Task: estimate the r2SCAN meta-GGA result for VPd5 intermetallic (P4/nmm).
Answer: magnetic moment 0.00 μB/formula unit

Task: estimate the r2SCAN+rVV10 result for LaGa2I5 (lanthanum gallium iodide) (P21/m).
Answer: magnetic moment 0.00 μB/formula unit

Q: What does r2SCAN meta-GGA give for Mg4HfAu5 (P4/mmm)?
A: The magnetic moment is 0.51 μB/formula unit.

Task: estimate the r2SCAN meta-GGA result for YTiRuO6 (yttrium titanium ruthenium oxide) (C2/m).
Answer: magnetic moment 0.00 μB/formula unit

Q: What does r2SCAN meta-GGA give for Sc2HfAs2Te (P63/mmc)?
A: The magnetic moment is 0.00 μB/formula unit.

Q: What does AM05 give for Mn3CuN (manganese copper nitride) (R-3m) (remark: not the ground state)?
A: The magnetic moment is 5.16 μB/formula unit.

Task: estimate the r2SCAN meta-GGA result for Sc2Hf2N3 (scandium hafnium nitride) (C2/m).
Answer: magnetic moment 0.00 μB/formula unit

Q: What does DFT (PBE) give for NdCd2 intermetallic (Fd-3m) (remark: 4f moments left out)?
A: The magnetic moment is 0.00 μB/formula unit.

Q: What does r2SCAN+rVV10 give for CoP3 (cobalt phosphide) (Im-3)?
A: The magnetic moment is 0.00 μB/formula unit.

Task: estimate the r2SCAN+rVV10 result for Hg2TeI2 (P212121).
Answer: magnetic moment 0.00 μB/formula unit

Task: estimate the DFT (PBE) result for YUB8 (yttrium uranium boride) (Cmmm).
Answer: magnetic moment 0.00 μB/formula unit

Task: estimate the r2SCAN meta-GGA result for FeNi4P (iron nickel phosphide) (Pmn21) (remark: the magnetic order is undecided).
Answer: magnetic moment 0.00 μB/formula unit

Q: What does r2SCAN meta-GGA give for HfZr3CN3 (Pm-3m)?
A: The magnetic moment is 0.00 μB/formula unit.

Q: What does r2SCAN meta-GGA give for AlCo2Ni intermetallic (P4/mmm) (remark: other calculations of this phase find no net moment)?
A: The magnetic moment is 3.13 μB/formula unit.

Task: estimate the r2SCAN+rVV10 result for Ca2Lu2O5 (calcium lutetium oxide) (R-3m).
Answer: magnetic moment 0.00 μB/formula unit

Q: What does r2SCAN meta-GGA give for CoPdZn2 intermetallic (P4/mmm)?
A: The magnetic moment is 0.00 μB/formula unit.

Q: What does r2SCAN+U give for BaTi8O16 (barium titanium oxide) (C2/c)?
A: The magnetic moment is 0.00 μB/formula unit.

Q: What does r2SCAN meta-GGA give for CaTiSiO5 (C2/c)?
A: The magnetic moment is 0.00 μB/formula unit.

Task: estimate the r2SCAN meta-GGA result for V4O7 (P-1).
Answer: magnetic moment 6.00 μB/formula unit

Q: What does r2SCAN+rVV10 give for GeS (Pbcn)?
A: The magnetic moment is 0.00 μB/formula unit.

Q: What does r2SCAN+rVV10 give for GdBi23Se30S6 (Cm) (remark: the magnetic order is undecided)?
A: The magnetic moment is 7.00 μB/formula unit.

Task: estimate the HISS result for Co6PtNi2 intermetallic (P-3m1) (remark: doubtful: the run may have ended in a false, metastable or unconverged electronic or spin state; another spin order may be lower).
Answer: magnetic moment 14.39 μB/formula unit

Task: estimate the r2SCANh result for BaZnO2 (barium zinc oxide) (P3121).
Answer: magnetic moment 0.00 μB/formula unit

Q: What does r2SCAN meta-GGA give for Ca7Bi3N2 (Cmmm)?
A: The magnetic moment is 0.00 μB/formula unit.

Q: What does r2SCAN meta-GGA give for YMg3 intermetallic (Pm-3m)?
A: The magnetic moment is 0.00 μB/formula unit.

Q: What does DFT (PBEsol) give for BaCu2SnSe4 (barium copper tin selenide) (Ama2)?
A: The magnetic moment is 0.00 μB/formula unit.

Task: estimate the r2SCAN meta-GGA result for Ag2GaAlSe4 (silver gallium aluminum selenide) (I-4).
Answer: magnetic moment 0.00 μB/formula unit

Task: estimate the r2SCAN meta-GGA result for RbTaS2 (rubidium tantalum sulfide) (P63/mmc).
Answer: magnetic moment 0.00 μB/formula unit

Task: estimate the r2SCAN meta-GGA result for RbK2Cu3P2 (rubidium potassium copper phosphide) (R-3m).
Answer: magnetic moment 0.00 μB/formula unit

Q: What does r2SCAN meta-GGA give for KCu(CO3)2 (R-3)?
A: The magnetic moment is 2.0 μB/formula unit.

Task: estimate the r2SCAN meta-GGA result for Sc3In2N5 (scandium indium nitride) (R3m).
Answer: magnetic moment 0.00 μB/formula unit

Task: estimate the r2SCAN+rVV10 result for Si2Sb2Te (P-3).
Answer: magnetic moment 0.00 μB/formula unit